First-principles data

## CaSn2O5 (space group Cmcm)
DFT-HSE06 results
cell volume V (Z = 4): 453.4 Å³

## K2B4MnO9 (space group C2)
PBE+U results
cell volume V: 431.4 Å³
number of atoms in the cell: 32
volume per atom: 13.48 Å³

## Ca-Au-Al-Ga compound Ca2Au10AlGa (space group P-4m2)
DFT-PBEsol results
cell volume V: 259.7 Å³
number of formula units Z: 1

## CaSnP2Se6 (space group P21)
DFT-r2SCAN results
cell volume V: 518.8 Å³
number of atoms in the cell: 20
volume per atom: 25.94 Å³

## BaSrNBr (space group R3m)
DFT-PBEsol results
cell volume V (hexagonal axes): 314.2 Å³
number of formula units Z: 3

## calcium magnesium germanide (CaMgGe) (space group F-43m)
DFT-PBEsol results
cell volume V (12 atoms): 302.4 Å³

## Li-Sn compound LiSn (space group Cmcm)
rev-vdW-DF2 results
cell volume V: 175.1 Å³
number of atoms in the cell: 8

## nickel boride (NiB) (space group Cmcm)
CHGNet 0.3.0 (machine-learned potential) results
cell volume V (8 atoms): 64.34 Å³
volume per atom: 8.042 Å³

## strontium iridium indium germanide (SrIr4In2Ge4) (space group I-42m)
DFT-r2SCAN results
cell volume V (Z = 2): 423.1 Å³
volume per atom: 19.23 Å³

## CdZnSSe (space group Pmm2)
DFT-r2SCAN results
cell volume V: 95.72 Å³
number of formula units Z: 1

## thallium iron chromium fluoride (TlFeCrF6) (space group Imma)
r2SCAN+U results
cell volume V (Z = 4): 546.5 Å³
volume per atom: 15.18 Å³

## Ho-Zn compound Ho2Zn17 (space group P63/mmc)
DFT-r2SCAN results
cell volume V: 582.5 Å³
number of formula units Z: 2
volume per atom: 15.33 Å³

## CoPd2ZrO6 (space group Imma)
r2SCAN+U results
cell volume V (Z = 4): 474.0 Å³

## strontium zirconium lanthanum oxide (Sr2ZrLaO6) (space group Fm-3m)
DFT-r2SCAN results
cell volume V: 658.4 Å³
number of formula units Z: 4

## MoSeTe (space group P-3m1)
r2SCAN+rVV10 results
cell volume V: 138.4 Å³
number of atoms in the cell: 6

## CdInAlO4 (space group R3m)
DFT-PBEsol results
cell volume V (hexagonal axes, 21 atoms): 256.6 Å³